First-principles data

We ran r²SCAN+rVV10 on Y2SiI2 (P-3m1, No. 164) and found that its formation energy relative to the convex hull is 0.0 meV atom⁻¹, its atomization energy per atom is 4.63 eV atom⁻¹, its density is 4.71 g/cm³ and its ΔHf (incl. SOC) is -1.339 eV atom⁻¹.

When V(O) in Ag2CdO4 (I41/a, No. 88) is calculated with DD-RSH-CAM, the trap level Et − Ev (1+/2+) is 0.42 eV, the trap depth Ec − Et (1+/2+) is 2.16 eV, the trap level Et − Ev (0/1+) is 1.52 eV, the donor ionization energy (0/1+) is 1.06 eV, the acceptor ionization energy (1-/0) is 1.88 eV and the trap depth Ec − Et (1-/0) is 0.70 eV.

When Na2PdIBr6 (P1) is calculated with r²SCAN+rVV10, the me* is 4.90 m_e.

We ran hybrid DFT (HSE06) on melt-quenched amorphous Si–Sc–O (30.2 at.% Si, 3.7 at.% Sc and 66 at.% O) (remark: a learned potential made the glass) and found that its calculated electronic gap counting tail states is 6.198 eV.

We ran DFT (r2SCAN) on YMg14Ga (P-6m2, No. 187) and found that its plasma energy is 4.26 eV, its √⟨v_F²⟩ is 5.95 ×10⁵ m/s, its product of electrical resistivity ρ and carrier mean free path λ is 17.7 ×10⁻¹⁶ Ω m², its plasma frequency along the direction where it is lowest is 3.16 eV, its maximum Drude plasma frequency is 4.71 eV and its figure of merit ρλ along the optimal transport axis is 14.7 ×10⁻¹⁶ Ω m².

We ran r²SCAN+rVV10 on CuPdSe2Cl (Pnma, No. 62) and found that its formation energy per atom is -0.4 eV atom⁻¹.

When Sr3Ga4O9 (P-1, No. 2) (evaluated at temperature T = 300 K) is calculated with DFT (r2SCAN), the median free path of the heat carriers is 27 nm, the median vg of heat-carrying phonons is 2.6 km s⁻¹ and the κ-weighted median phonon relaxation time is 9.5 ps.

We ran r²SCAN+rVV10 on cubic titanium nitride (100)/tetragonal Ba3TiS5(001) and found that its minimum distance across the interface d_min is 2.36 Å and its interface dipole potential step ΔV is 0.857 eV.

When Y2RuSn2 (C2/m, No. 12) is calculated with DFT (r2SCAN), the Y 4d PDOS at EF (states/eV/Y atom) is 0.50, the Ru 4d PDOS at EF (states/eV/Ru atom) is 0.69, the Sn 5s PDOS at EF (states/eV/Sn atom) is 0.019 and the Sn 5p PDOS at EF (states/eV/Sn atom) is 0.22.

We ran DFT (r2SCAN) on Sr2In7 (P-3m1, No. 164) and found that its shear modulus is 13.8 GPa, its Young's modulus is 37.1 GPa, its Poisson's ratio is 0.35, its density is 6.37 g/cm³, its bulk modulus is 41.2 GPa and its universal anisotropic index is 0.88.

When Sc5Sn2Bi (I4/mcm) is calculated with DFT (r2SCAN), the Sc 3d orbital occupancy per atom is 1.9, the band center ε_3d − EF of occupied Sc states is -1.46 eV, the Sn 5s orbital occupancy per atom is 1.4, the band center ε_5s − EF of occupied Sn states is -7.80 eV, the Sn 5p orbital occupancy per atom is 3.3 and the band center ε_5p − EF of occupied Sn states is -2.50 eV.

When PbFCl-type BaHCl (evaluated at temperature T = 300 K) is calculated with DFT (r2SCAN), the ω at 50% κph accumulation is 57 1/cm and the ω at 90% κph accumulation is 104 1/cm.

We ran DFT (r2SCAN) on CuBSeS (Cc) and found that its shear modulus is 61 GPa and its Young's modulus is 154 GPa.

When Co2FeGeO6 (R3, No. 146) (evaluated at temperature T = 600 K) is calculated with r²SCAN+U, the lattice thermal conductivity along the a axis is 7.4 W m-1 K-1, the lattice thermal conductivity along the b axis is 7.4 W m-1 K-1 and the lattice part of the thermal conductivity along c is 6.2 W m-1 K-1.

When CdZn3SiO6 (R3m) is calculated with vdW-DF2, the formation energy per atom is -1.6 eV atom⁻¹.

When LiInAs (P-3m1, No. 164) is calculated with DFT (PBEsol), the lowest ω_opt(Γ) (< 0 if imaginary) is 48.35 1/cm.

We ran DFT (r2SCAN) on SrAs2O6 (P63/mcm, No. 193) and found that its Vzz(Sr) is -9.03 ×10²¹ V/m², its quadrupole asymmetry parameter for strontium is 0.00, its absolute value of the nuclear quadrupole coupling constant of strontium is 66.6 MHz, its highest-frequency Sr NQR line is 11.1 MHz, its Vzz(As) is 1.01 ×10²¹ V/m² and its quadrupole asymmetry parameter for arsenic is 0.00.

We ran DFT (r2SCAN) on Au8In2Ge (Immm) and found that its lightness (L*) is 87, its a* (CIELAB colour) is 0.00, its color parameter b* is 6 and its CIELAB chroma C* is 6.

When HfTe (Pnma, No. 62) is calculated with DFT (r2SCAN), the lowest ω_opt(Γ) (< 0 if imaginary) is 73.70 1/cm.

When Zr4NiSi (P4/mcc) is calculated with DFT (r2SCAN), the cell volume per atom is 19 Å³/atom.

We ran HSE06+D3 on TeSe (P1, No. 1) and found that its d_max from Se to its first coordination shell is 2.592 Å.

We ran r²SCAN+rVV10 on Li2CaHfF8 (I-4) and found that its formation energy per atom is -3.9 eV atom⁻¹.

When ZnMoN2 (P63mc, No. 186) (evaluated at temperature T = 600 K) is calculated with DFT (r2SCAN), the lattice thermal conductivity along the a axis is 11 W m-1 K-1, the lattice thermal conductivity along the b axis is 11 W m-1 K-1 and the lattice part of the thermal conductivity along c is 6.5 W m-1 K-1.

We ran r²SCAN + SOC on conduction electrons in Cu4Al (P213, No. 198) (remark: The undoped crystal's own electrons and holes change the coefficient by 10 μV/K or more up to 10²¹ per cm³ at 300 K, up to 10²¹ at 600 K and up to 10²¹ at 900 K, and the second set's often at heavier doping and lower temperature too. Those values, of which some even have their sign reversed, hang on the overlap, and on giving electrons and holes the same relaxation time. r2SCAN can close a real gap. HSE06 gives these bands no gap) and found that its S (900 K, doping 1e+18 cm⁻³) is 3 μV K⁻¹, its S (900 K, doping 1e+19 cm⁻³) is 3 μV K⁻¹, its S (900 K, doping 1e+20 cm⁻³) is 3 μV K⁻¹ and its S (900 K, doping 1e+21 cm⁻³) is 0 μV K⁻¹.

When Cs4H2ClF (Imma, No. 74) is calculated with hybrid DFT (HSE06), the calculated smallest direct gap is 4.32 eV and the bandgap calculated with spin–orbit coupling (SOC) is 4.24 eV.

We ran DFT (r2SCAN) on Cu6Ga6Sn (Immm) and found that its real dielectric function ε1(633 nm) is -25 and its imaginary part of the dielectric function at 633 nm is 32.

We ran PBEsol+D3(BJ) on In3Ga2P3Bi2 (R3m, No. 160) and found that its density of states within about 0.2 eV of the Fermi energy is 0.212 states/eV per atom.

When mobile holes (h⁺) in Ti2Ni2AlSb (I-42d, No. 122) is calculated with HSE06 + SOC, the (S²σ/τ)_max at T = 300 K is 32 ×10¹⁰ W/(m K² s), the (S²σ/τ)_max at T = 600 K is 49 ×10¹⁰ W/(m K² s) and the (S²σ/τ)_max at T = 900 K is 50 ×10¹⁰ W/(m K² s).

When Cd2Zn2Se3Te (Pm, No. 6) is calculated with DFT (r2SCAN), the cell volume per atom is 27 Å³/atom.

We ran WC on Sr2Pd3Sb4 (P-4m2) and found that its calculated band gap Eg is 0.0 eV.

When BaSm2CuO5 (Pnma, No. 62) is calculated with DFT (r2SCAN), the elastic constant C11 is 228 GPa, the elastic constant C12 is 82.3 GPa, the elastic constant C13 is 85.5 GPa, the elastic constant C22 is 269 GPa, the elastic constant C23 is 70.5 GPa and the elastic constant C33 is 175 GPa.

When KBi(IO3)3(OH) (P-1, No. 2) is calculated with DFT (r2SCAN), the mean Bader charge on potassium atoms is 0.88 e, the mean Bader charge on bismuth atoms is 2.11 e, the mean Bader charge on hydrogen atoms is 0.56 e, the mean Bader charge on iodine atoms is 2.68 e and the mean Bader charge on oxygen atoms is -1.16 e.